Computed values

crystal  symmetry  method  result
LiAgGeN₂  #115  DFT (LDA)  volume of the conventional unit cell (Z = 1) 58.48 Å³
HfNb₃N₄  #44  DFT-PBE  unit cell volume 174.9 Å³; number of formula units Z 2